We ran r2SCAN on Fe4Ni5Pt (space group C2/m) and found that its cell volume is 232.6 Å³ and its number of atoms in the cell is 20.

When monoclinic HfTi2GeO8 (space group C2/m, no. 12) is calculated with r2SCAN, the unit cell volume is 255.2 Å³, the number of atoms in the cell is 24 and the volume per atom is 10.63 Å³.

When monoclinic Mg-Pt-Pd-In compound Mg4Pt2PdIn (space group C2/m, no. 12) is calculated with PET-MAD-S 1.6 (machine-learned potential), the unit-cell volume (16 atoms) is 268.4 Å³.

We ran PBE on InGaPSb (space group P3m1) and found that its unit cell volume (8 atoms) is 228.8 Å³.

When InGaPAs (space group Pmm2) is calculated with PBE, the volume of the unit cell is 100.0 Å³ and the number of atoms in the cell is 4.

When monoclinic barium molybdenum oxide (Ba3MoO6) (space group P21/c, no. 14) is calculated with r2SCANh, the volume of the conventional unit cell is 335.4 Å³, the number of formula units Z is 2 and the volume per atom is 16.77 Å³.

We ran rVV10 on monoclinic ordered AuAlSe1.5S0.5 (space group Pm, no. 6) and found that its unit cell volume is 202.9 Å³ and its number of atoms in the cell is 8.

We ran r2SCAN+rVV10 on orthorhombic Rb5I4Br (space group Amm2, no. 38) and found that its unit cell volume is 1011 Å³, its number of formula units Z is 2 and its volume per atom is 50.55 Å³.